Computed values

compound & space group & theory & polarization extinction ratio (PER) of the wire grid at 193 nm [dB] & transmittance of the wire-grid polariser at a wavelength of 193 nm [%] \\
\hline
As$_2$Te & P$\bar{3}$m1, no. 164 & Meep, on r2SCAN+D4 & 9.8 & 25 \\
HgGeSe & P2$_1$/m, no. 11 & Meep, on r2SCAN+rVV10 & 9.9 & 25 \\